Calculated properties

Pt₅PbSi (P4/mmm) by PBEsol with spin–orbit coupling -> plasma energy 2.3 eV, root mean square Fermi speed 0.43 ×10⁶ m/s, states of both spins at Fermi level 0.18 per eV per atom, electron phonon coupling lambda 0.17, transport electron phonon coupling 0.16, phonon energy below which half of the transport coupling lies 9.3 meV
Zr3ZnN (Cmcm) by DFT-r2SCAN -> plasma energy (a) 4.7 eV, plasma energy (b) 1.8 eV, plasma energy (c) 2.6 eV